{"compound": "MgAl2Ge2", "space_group": "P-3m1", "method": "r²SCAN", "imaginary dielectric function ε_2 (interband only) at 0.5 eV": 1.2, "imaginary dielectric function ε_2 (interband only) at 0.75 eV": 0.45, "imaginary dielectric function ε_2 (interband only) at 1 eV": 0.33, "imaginary dielectric function ε_2 (interband only) at 1.25 eV": 0.41, "imaginary dielectric function ε_2 (interband only) at 1.5 eV": 1.4, "imaginary dielectric function ε_2 (interband only) at 2 eV": 7.3}
{"compound": "BaZnGaAl₂", "space_group": "I4mm", "method": "r²SCAN", "imaginary dielectric function ε_2 (interband only) at 0.5 eV": 40, "imaginary dielectric function ε_2 (interband only) at 0.75 eV": 27, "imaginary dielectric function ε_2 (interband only) at 1 eV": 20, "imaginary dielectric function ε_2 (interband only) at 1.25 eV": 19, "imaginary dielectric function ε_2 (interband only) at 1.5 eV": 20, "imaginary dielectric function ε_2 (interband only) at 2 eV": 27}
{"compound": "CaCuAu₄", "space_group": "C2/m", "method": "r²SCAN", "imaginary dielectric function ε_2 (interband only) at 0.5 eV": 71, "imaginary dielectric function ε_2 (interband only) at 0.75 eV": 52, "imaginary dielectric function ε_2 (interband only) at 1 eV": 42, "imaginary dielectric function ε_2 (interband only) at 1.25 eV": 30, "imaginary dielectric function ε_2 (interband only) at 1.5 eV": 23, "imaginary dielectric function ε_2 (interband only) at 2 eV": 13}
{"compound": "YbBe₁₃", "space_group": "Fm3̄c", "method": "r²SCAN", "imaginary dielectric function ε_2 (interband only) at 0.5 eV": 82, "imaginary dielectric function ε_2 (interband only) at 0.75 eV": 36, "imaginary dielectric function ε_2 (interband only) at 1 eV": 22, "imaginary dielectric function ε_2 (interband only) at 1.25 eV": 30, "imaginary dielectric function ε_2 (interband only) at 1.5 eV": 26, "imaginary dielectric function ε_2 (interband only) at 2 eV": 20}